formula  symmetry  system  theory  remark  result  experiment
Cd₂HgSe₃  Cc  -  DD-r2SCANH  -  calculated band gap E_g 1.04 eV  -
Zn₃HgSeTe₃  Pmm2  +3.38% shear strain between [100] and [010]  HISS+SOC  -  calculated band gap E_g 1.40 eV  -
In2AlN3  Cmc21  -  r2SCAN shifted to the HSE06 gap  -  calculated optical absorption onset relative to E_g 0.03 eV; direct optical absorption onset E_onset at 10 μm⁻¹ 3.06 eV; coefficient of direct absorption for 589 nm light 1.4 per μm; ideal solar cell efficiency for a 0.5 μm thick absorber with direct absorption only 20.5 %  -
Co₆W₇  R-3m  -  r²SCAN  -  density of states at the Fermi energy including spin-orbit interaction 0.73 per eV per atom; cohesive energy including spin-orbit coupling 6.13 eV/atom  -
LaPt3Au9  C2/m  -  r²SCAN  -  electric field gradient V_zz at La 4.95 ×10²¹ V/m²; (V_xx − V_yy)/V_zz at the La site 0.43; modulus of the lanthanum nuclear quadrupole coupling e²Qq/h 24.7 MHz; highest pure quadrupole resonance frequency of lanthanum 5.19 MHz  -
Mo₂NbLa₂TlO₁₂  P-1  -  r²SCAN  -  density ρ 5.81 g/cc; energy relative to the most stable decomposition products 4 meV per atom; cohesive energy 6.20 eV/atom  -
AlGaAg₅  Cmcm  -  r²SCAN  -  occupation n_4d per Ag atom 9.8; centroid of the occupied Ag 4d PDOS (E_F = 0) -5.26 eV; occupation n_4s per Ga atom 1.5; centroid of the occupied Ga 4s PDOS (E_F = 0) -6.44 eV; occupation n_4p per Ga atom 2.5; centroid of the occupied Ga 4p PDOS (E_F = 0) -3.19 eV  -
Zn₂MgSe₃  Imm2  -  HSE  -  calculated smallest valence-to-conduction band separation at the same k-point 2.77 eV  -
Sn₂PdLa₅  Pbam  -  r²SCAN  -  average Bader volume per La atom 27.5 Å3; average Bader volume per Pd atom 36.1 Å3; average Bader volume per Sn atom 43.4 Å3  -
B₃N₃H₆  P4₃2₁2  -  HSE  -  calculated smallest valence-to-conduction band separation at the same k-point 6.66 eV  -
CdI2-type hafnium(IV) selenide  -  -0.5% uniaxial strain along [11-20]  rev-vdW-DF2  -  ΔE vs. the undeformed cell 0.232 meV per atom; uniaxial stress (+ tensile, − compressive) -0.565 GPa  -
GaZnCu₆  P-6m2  -  r²SCAN  metallic, and in good metals electrons carry most of the heat  κ_el at room temperature from the Wiedemann–Franz relation 160 W/(m·K); ratio of bulk modulus to shear modulus 2.94; speed of sound (longitudinal) 4.94 km/s; v_t 2.39 km/s; average acoustic velocity 2.69 km/s; Debye temperature 349 K; glass limit of κ_lat 1.0 W/(m·K)  -
potassium pentavanadate (K₃V₅O₁₄)  P31m  temperature: 300  Boltzmann equation in PET-MAD, on a structure that the potential relaxed and DFT didn't  -  average fractional linewidth Γ/ω at room temperature from the phonon BTE with an ML potential 12.44 %  -
PdCu₂Br₈  C2/m  -  r2SCAN+U+rVV10  -  energy above the convex hull 97 meV per atom; density ρ 4.59 g/cc  -
V₂Ti  P6₃/mmc  -  r²SCAN  -  saturation magnetization 0.24 T; electron spin polarisation at ε_F -41 %  -
Th₂PbN₂  I4/mmm  -  r²SCAN  -  Fermi-level DOS projected onto Pb 6s orbitals (per eV per Pb atom) 0.034; Fermi-level DOS projected onto Pb 6p orbitals (per eV per Pb atom) 0.94; Fermi-level DOS projected onto Th 6d orbitals (per eV per Th atom) 0.12; Fermi-level DOS projected onto Th 5f orbitals (per eV per Th atom) 0.085; Fermi-level DOS projected onto N 2p orbitals (per eV per N atom) 0.064  -
LaZn2Al6  P4/mmm  -  r²SCAN  -  incompressibility 82 GPa  -
Ta2NiTeSe4  Cmcm  -  HSE  -  calculated band gap E_g 0.00 eV  -
InAlPd₆  R-3m  2 + 2 superlattice  GGA-PBEsol  -  formation enthalpy -0.53 eV/atom  -
RbNF₆  R-3  -  r²SCAN  -  CBM effective mass 2.20 m₀  -
RhCo₂Te₆  C2/m  -  r²SCAN  -  g(E_F) 0.25 per eV per atom  -
titanite-type CaGe2O5  C2/c  -  r²SCAN  -  energy above the convex hull 0.0 meV per atom; cohesive energy 5.29 eV/atom; density ρ 4.83 g/cc  CaGe2O5 (phase not stated): density 4.86 g/cm³
VO(SO₄)·3H₂O  P2₁/c  -  r2SCAN+U+rVV10 shifted to the HSE06 gap  -  refractive index at 589 nm normal to the bc plane 1.59; real part of the refractive index for E ∥ b at 589 nm 1.63; refractive index n in the crystallographic c direction at λ = 589 nm 1.69  -
MgZrPd2Bi2  I-42d  -  r²SCAN  -  rigidity modulus 38.0 GPa; Young's modulus 101 GPa; Poisson's coefficient ν 0.32; density ρ 9.13 g/cc; B 94.2 GPa; A^U 0.11  -
NbRuAg₂O₆  C2  -  r²SCAN  -  largest local moment 1.37 μB; saturation magnetization 0.00 T; energy gain of the FM state over the most stable alternative spin configuration -37 meV per magnetic atom  -
Al₃Ag₄MgBa₂  P-4m2  -  r²SCAN  -  ε_2 at 3 eV excluding the intraband (Drude) term 5.5; ε_2 at 5 eV excluding the intraband (Drude) term 4.5  -
TiGe₂O₆  P312  -  HSE  -  net magnetic moment μ 0.00 μB/atom  -
NiFe₂  Fd-3m  -  PBEsol+DMFT  -  largest persistent d-electron local moment in the paramagnet 1.593 μB; max. instantaneous d moment 2.234 μB  -
WTeO₆  R-3  at 600 K  r²SCAN  -  lattice contribution to the thermal conductivity 13 W/(m·K); κ_L (isotopically pure) 13 W/(m·K); phonon thermal conductivity κ_ph in grains of size 100 nm 9.8 W/(m·K); phonon thermal diffusivity 4.2 mm²/s; constant-volume volumetric heat capacity ρc_v 3.09 MJ/(m³ K); heat-capacity-weighted anharmonic linewidth-to-frequency ratio in percent 2.9  -
SrLiP  P-6m2  -  r²SCAN  -  cell volume per atom 22.5 A^3/atom  -
SnGeTe₂  R-3m  holes  HSE06+SOC  -  thermopower at 600 K for a doping level of 1e+18 cm⁻³ 198 uV/K; thermopower at 600 K for a doping level of 1e+19 cm⁻³ 280 uV/K; thermopower at 600 K for a doping level of 1e+20 cm⁻³ 168 uV/K; thermopower at 600 K for a doping level of 1e+21 cm⁻³ 69 uV/K  -
Y₆N₃SeS₂  C2/m  -  r²SCAN  -  CIE 1976 lightness 56; a* value 24; CIELAB b* (+ yellow, − blue) 27; chroma (C*_ab) 36  -